DFT results

| Compound | Symmetry | Functional | Result |
|---|---|---|---|
| Ti₃Cd | No. 194 | PBEsol+DMFT | electronic heat capacity coefficient γ 22.536 mJ/(mol K²) |
| Y₄AuBiSe₂ | No. 10 | r2SCAN+rVV10 | energy above hull 79 meV/atom; cohesive energy 5.13 eV/atom; states at Fermi level 0.49 per eV per atom; unenhanced Sommerfeld coefficient 9.20 mJ/(mol K²); density 7.31 g/cm³; formation energy with spin-orbit coupling -1.490 eV/atom |
| inverse Heusler Fe2CoSi | F-43m | DFT (r2SCAN) | energy above hull 13 meV/atom; cohesive energy 5.00 eV/atom; states at Fermi level 0.56 per eV per atom; unenhanced Sommerfeld coefficient 5.24 mJ/(mol K²); density 7.65 g/cm³ |
| Mo₃S₄ | No. 2 | DFT (r2SCAN) | isochoric heat capacity (50 K) 19.6 J/(mol K); isochoric heat capacity (100 K) 67.9 J/(mol K); isochoric heat capacity (200 K) 128.8 J/(mol K); isochoric heat capacity (298 K) 151.2 J/(mol K); isochoric heat capacity (600 K) 168.0 J/(mol K); isochoric heat capacity (1000 K) 172.2 J/(mol K) |
| SrMgMn(PO₄)₂ | No. 2 | harmonic phonons (r2SCAN+U, with PBEsol+U's Born charges) | vibrational entropy at 298 K by r2SCAN+U 238 J/(mol K); harmonic heat capacity at 298 K by r2SCAN+U 221 J/(mol K); lowest phonon among the waves that double the cell (negative if imaginary) by r2SCAN+U 18 cm⁻¹; ratio of the lowest phonon gap's upper edge to its lower (1 if there is no gap) by r2SCAN+U 1.04; highest phonon at Γ without the LO shift by r2SCAN+U 1148 cm⁻¹; most imaginary phonon (negative, or 0 if there is none) by r2SCAN+U 0 cm⁻¹ |
| Ba4SbP | P4/mmm | r2SCAN+rVV10 | energy above hull 52 meV/atom; cohesive energy 3.60 eV/atom; states at Fermi level 0.49 per eV per atom; unenhanced Sommerfeld coefficient 6.96 mJ/(mol K²); density 4.72 g/cm³; formation energy with spin-orbit coupling -1.056 eV/atom |
| Mg₂NbN₃ | No. 15 | DFT (r2SCAN) | isochoric heat capacity (50 K) 7.8 J/(mol K); isochoric heat capacity (100 K) 31.8 J/(mol K); isochoric heat capacity (200 K) 79.8 J/(mol K); isochoric heat capacity (298 K) 107.4 J/(mol K); isochoric heat capacity (600 K) 136.2 J/(mol K); isochoric heat capacity (1000 K) 144.6 J/(mol K) |
| TiTa₂Nb₃N₆ | No. 156 | PBEsol+DMFT | electronic heat capacity coefficient γ 7.69 mJ/(mol K²) |